Calculated properties

| formula | symmetry | method | remark | result |
|---|---|---|---|---|
| AlInO3 | R3c | PBEsol | - | unit cell volume (hexagonal axes) 306.4 Å³; number of atoms in the cell 30; volume per atom 10.21 Å³ |
| LiCuGa2O4 | Pc, #7 | r²SCAN | - | unit-cell volume (16 atoms) 180.5 Å³; volume per atom 11.28 Å³ |
| Te5Se | P1, #1 | PET-OMAD-S (machine-learned potential) | - | cell volume 181.0 Å³; number of atoms in the cell 6 |
| CuSnF6 | P-1, #2 | MACE-MPA-0 (machine-learned potential) | doubtful | unit cell volume 118.1 Å³; number of formula units Z 1 |
| CdZnSSe | Pmm2, #25 | SevenNet-l3i5 (machine-learned potential) | - | volume of the unit cell 198.0 Å³; number of atoms in the cell 8 |
| GeSn3S7Te | R3m, #160 | SevenNet-0 (machine-learned potential) | - | volume of the unit cell (hexagonal axes) 883.1 Å³; number of atoms in the cell 36; volume per atom 24.53 Å³ |
| SnSb4As3 | R3m | r²SCAN | - | cell volume (hexagonal axes, Z = 3) 678.5 Å³ |
| SrCF | C2/m, #12 | LDA | - | unit cell volume 199.2 Å³; number of atoms in the cell 12 |
| MgZnSe2 | Fdd2, #43 | HSE06 | - | volume of the unit cell 789.6 Å³; number of formula units Z 8; volume per atom 24.68 Å³ |
| Tl3Cu2ZnF9 | P-3m1 | r²SCAN | - | conventional cell volume 206.8 Å³; number of atoms in the cell 15 |
| La3Te2S | P-3m1, #164 | r2SCAN+rVV10 | - | unit cell volume 184.3 Å³; number of atoms in the cell 6 |
| Na2AuAs | Cmcm, #63 | PET-OMAD-S (machine-learned potential) | - | conventional cell volume (Z = 4) 355.0 Å³ |
| Ni3Al4 | C2/m | PBE | - | unit cell volume (Z = 2) 202.8 Å³ |
| InGa7Se5S3 | P3m1, #156 | r2SCAN+D3(BJ) | - | cell volume 382.6 Å³; number of atoms in the cell 16; volume per atom 23.91 Å³ |
| YZr2Te3 | C2/m | r2SCAN+rVV10 | - | unit cell volume (24 atoms) 618.0 Å³; volume per atom 25.75 Å³ |
| LaTiPt2Zn | I-4m2, #119 | r²SCAN | - | unit cell volume 198.4 Å³; number of atoms in the cell 10 |
| Cu2GaAlSe4 | I-4 | r²SCAN | - | volume of the conventional unit cell 347.4 Å³; number of formula units Z 2 |
| AgCuCdSnSe4 | I-4, #82 | PET-OMat-S (machine-learned potential) | - | unit-cell volume (Z = 2) 432.6 Å³ |
| CaC4O4 | I41/amd | AM05 | - | conventional cell volume 494.8 Å³; number of formula units Z 4 |
| AsSeI | P2_1/c, #14 | AM05 | - | cell volume V (12 atoms) 653.3 Å³ |
| δ-TiH2 | Fm-3m | LDA | - | unit-cell volume 81.88 Å³; number of formula units Z 4 |
| Ba2CaRu3O9 | R-3m | r²SCAN | - | unit cell volume (hexagonal axes) 595.9 Å³; number of formula units Z 3 |
| Ti2V3Pd | R-3m, #166 | HSE06 | - | unit cell volume (hexagonal axes, 18 atoms) 264.7 Å³; volume per atom 14.70 Å³ |
| CaYSbS | R3m, #160 | PBEsol | - | volume of the conventional unit cell (hexagonal axes) 307.7 Å³; number of atoms in the cell 12 |
| CaCuAs | P-6m2, #187 | r²SCAN | - | unit-cell volume 60.42 Å³; number of atoms in the cell 3 |
| ScZn2Se3F | P-6m2, #187 | PET-OMAD-S (machine-learned potential) | - | unit cell volume 120.0 Å³; number of atoms in the cell 7 |
| B2 PdAl | - | r2SCAN+rVV10 | - | cell volume V 28.22 Å³; number of atoms in the cell 2 |
| Ba3Sr2Sc4NbO13 | P4/mmm, #123 | r²SCAN | - | cell volume 335.6 Å³; number of atoms in the cell 23; volume per atom 14.59 Å³ |
| NbSn2 | I4/mcm | r²SCAN | - | unit cell volume 269.5 Å³; number of formula units Z 4 |
| SnSiO4 | Pnc2, #30 | rigid-ion Morse (force field) | - | unit cell volume 126.3 Å³; number of formula units Z 2 |
| Cs2K4I5Br | Amm2, #38 | PET-OMat-S (machine-learned potential) | - | unit cell volume 1216 Å³; number of formula units Z 2 |
| PtCo2NiGe4 | Pm | r2SCAN+rVV10 | - | unit-cell volume (8 atoms) 110.3 Å³ |